Simulation summary

r2SCAN+rVV10 gives Na2ZnSiTe4 (I-4) a unit cell volume of 510.2 Å³ and a number of atoms in the cell of 16.

CHGNet 0.3.0 (machine-learned potential) predicts that MnZrF6 (R-3) has a unit cell volume (hexagonal axes, 24 atoms) of 433.8 Å³.

LDA predicts that Mn6Si (R-3m) has a unit cell volume (hexagonal axes) of 215.8 Å³, a number of formula units Z of 3 and a volume per atom of 10.28 Å³.

r2SCAN+rVV10 gives LiNbF6 (R-3) a unit cell volume (hexagonal axes, Z = 3) of 296.4 Å³ and a volume per atom of 12.35 Å³.

r²SCAN predicts that CaZrF6 (C2/m) has a unit cell volume of 310.6 Å³ and a number of atoms in the cell of 16.

r²SCAN predicts that KSeF5 (Pnma) has a unit cell volume of 431.8 Å³ and a number of atoms in the cell of 28.

PET-MAD-S 1.6 (machine-learned potential) predicts that In3GaP4 (Cm) has a unit cell volume of 388.8 Å³ and a number of formula units Z of 2.

MACE-MPA-0 (machine-learned potential) gives Hg5MgS4Te2 (P3m1) a unit cell volume of 354.1 Å³, a number of formula units Z of 1 and a volume per atom of 29.51 Å³.

LDA predicts that LuIn3 (Pm-3m) has a unit cell volume (4 atoms) of 88.36 Å³.

Stillinger-Weber (force field) predicts that Zn2SeTe (P3m1) has a unit cell volume of 102.6 Å³ and a number of formula units Z of 1.

r2SCAN+rVV10 predicts that BiSbSe2Te (P3m1) has a unit cell volume of 152.5 Å³, a number of atoms in the cell of 5 and a volume per atom of 30.50 Å³.

PET-OMAD-S (machine-learned potential) predicts that Ti5Ga3 (Cmmm) has a unit cell volume (16 atoms) of 248.3 Å³.

r2SCAN+rVV10 predicts that gamma-GeTe (Pnma) has a unit cell volume (8 atoms) of 213.7 Å³.

r2SCAN+D4 gives SbAsClF7 (P-1) a unit cell volume of 342.2 Å³ and a number of atoms in the cell of 20.

GGA-PBEsol predicts that rock-salt CsF has a unit cell volume (Z = 4) of 211.4 Å³ and a volume per atom of 26.43 Å³.

MACE-MPA-0 (machine-learned potential) predicts that CaCdAsH (P63mc) has a unit cell volume of 165.1 Å³ and a number of formula units Z of 2.